DFT results

Hf₂SnS₅Se (P3m1, No. 156) was studied in rev-vdW-DF2, where its unit-cell volume equals 205.1 Å³ and its number of formula units Z equals 1.
WMoS₄ (Pmn2₁, No. 31) was studied in LDA, where its unit cell volume equals 205.6 Å³ and its number of formula units Z equals 2.
Tl₂ZrBr₅I (I4mm, No. 107) was studied in r2SCAN, where its conventional cell volume (Z = 2) equals 641.6 Å³ and its volume per atom equals 35.64 Å³.
LiGaSiSe₄ (I222, No. 23) was studied in HSEsol, where its cell volume V (14 atoms) equals 343.1 Å³.
La₂PSe (P4/mmm, No. 123) was studied in optPBE-vdW, where its unit cell volume equals 113.1 Å³ and its number of atoms in the cell equals 4.
Within MACE-MPA-0 (machine-learned potential), CoNiSi (Pnma, No. 62) is found to have a unit cell volume of 128.2 Å³, a number of atoms in the cell of 12 and a volume per atom of 10.68 Å³.
RuBC (P63mc) was studied in PET-OMat-S (machine-learned potential), where its volume of the conventional unit cell (Z = 2) equals 51.05 Å³ and its volume per atom equals 8.509 Å³.
Within AM05, B1 cerium monosulfide is found to have a unit-cell volume (8 atoms) of 175.8 Å³.
Ge₂Si (I4/mmm, No. 139) was studied in PBEsol, where its volume of the conventional unit cell equals 104.2 Å³, its number of formula units Z equals 2 and its volume per atom equals 17.36 Å³.
Within r2SCAN, Lu₂Mg₃Ti₂GeO₁₂ (I4₁/acd, No. 142) is found to have a unit-cell volume of 1824 Å³ and a number of atoms in the cell of 160.
Within PBEsol, gadolinium dodecaboride (GdB₁₂) (Fm-3m, No. 225) is found to have a cell volume of 417.5 Å³ and a number of atoms in the cell of 52.
Within r2SCAN, Rb₂NiSe₃ (Cmcm, No. 63) is found to have a volume of the unit cell (24 atoms) of 723.4 Å³.